SrSnO2 (space group Pmmn) by r²SCAN+rVV10 → hole mass (along a) 0.83 m_e, hole mass (along c) 5.6 m_e, hole mass (along b) 6.5 m_e
KCaCdBr5 (space group C2/c) by r²SCAN+rVV10 → distance to the next valence band 0.02 eV